monoclinic Zr2Cr4Ni3C3 (C2/c, no. 15) was studied in r2SCAN, where its DOS(E_F) equals 0.59 per eV per atom.
Within r2SCAN, orthorhombic Ni5Ir3 (Cmmm, no. 65) is found to have a DOS(E_F) of 1.30 per eV per atom.